Calculated properties

When Mg4Rh3Au intermetallic in R-3m is calculated with DFT-r2SCAN, the magnetic moment is 0.00 μB per formula unit.
When the copper nickel oxide Cu4NiO5 in Pmmn is calculated with DFT-r2SCAN, the magnetic moment is 0.00 μB per formula unit.